Computed values

Ba₃EuSi₈ (space group Cmmm, #65)
functional: SevenNet-l3i5 (machine-learned potential)
conventional cell volume (Z = 2): 589.0 Å³

Ti₃GaC (space group Pm-3m, #221)
functional: r2SCAN meta-GGA
conventional cell volume (Z = 1): 71.27 Å³

AuIr₃O₈ (space group Cmmm, #65)
functional: r2SCAN meta-GGA
conventional cell volume (Z = 2): 264.0 Å³

Pd₃Bi (space group Pmma, #51)
functional: r2SCAN meta-GGA
conventional cell volume: 276.4 Å³
number of formula units Z: 4

Al₂GaP₃ (space group Imm2, #44)
functional: GGA-PBEsol
conventional cell volume: 244.2 Å³
number of formula units Z: 2

YZr₃N (space group Pmn2₁, #31)
functional: r2SCAN meta-GGA
conventional cell volume (Z = 2): 209.1 Å³
volume per atom: 20.91 Å³

HfNbSe₄ (space group P-4m2, #115)
functional: MACE-MPA-0 (machine-learned potential)
conventional cell volume: 137.1 Å³
number of atoms in the cell: 6

PdCrO₄ (space group C2/c, #15)
functional: r2SCAN+U
conventional cell volume (24 atoms): 352.3 Å³

RaAu₂Cl₆ (space group Immm, #71)
functional: HSE06 hybrid DFT
conventional cell volume: 527.0 Å³
number of atoms in the cell: 18

TiPtAu (space group P4/nmm)
functional: MACE-MPA-0 (machine-learned potential)
conventional cell volume: 99.48 Å³
number of atoms in the cell: 6

AgCdAlS₃ (space group Cm, #8)
functional: optB88-vdW+U
conventional cell volume (Z = 2): 275.1 Å³
volume per atom: 22.92 Å³

zinc blende GaAs
functional: GGA-PBE
conventional cell volume: 191.9 Å³
number of atoms in the cell: 8

Mg₂SnSiN₄ (space group I-4, #82)
functional: GGA-PBEsol
conventional cell volume: 195.3 Å³
number of formula units Z: 2

LiLa₂AuO₂Se₂ (space group P-4m2, #115)
functional: GGA-PBEsol
conventional cell volume: 148.9 Å³
number of atoms in the cell: 8

FrAgSnCl₅F (space group P1, #1)
functional: HISS
conventional cell volume: 290.6 Å³
number of atoms in the cell: 9
volume per atom: 32.29 Å³

AuIrO₂ (space group P6₃/mmc, #194)
functional: r2SCAN meta-GGA
conventional cell volume (Z = 2): 106.3 Å³

Mg₂ZnO₃ (space group Cmc2₁, #36)
functional: r2SCAN meta-GGA
conventional cell volume (Z = 4): 283.3 Å³

AgInGa₄Te₃SSe₄ (space group Cm, #8)
functional: HSE06 hybrid DFT
conventional cell volume (28 atoms): 784.9 Å³

MgCdZnSeS₂ (space group C2, #5)
functional: r2SCAN meta-GGA
conventional cell volume: 564.3 Å³
number of formula units Z: 4

InAlPSb (space group P3m1, #156)
functional: LAK
conventional cell volume: 114.5 Å³
number of formula units Z: 1

SrCdAsI (space group R-3m, #166)
functional: HSE06+D3(BJ)
conventional cell volume (hexagonal axes, 24 atoms): 737.5 Å³

NiGe (space group F-43m, #216)
functional: r2SCAN meta-GGA
conventional cell volume: 145.7 Å³
number of atoms in the cell: 8

K₂VTe₃ (space group P-1, #2)
functional: r2SCAN+rVV10
conventional cell volume (12 atoms): 439.0 Å³

CoBe₃ (space group Pm-3m, #221)
functional: GGA-PBEsol
conventional cell volume (Z = 1): 32.64 Å³
volume per atom: 8.160 Å³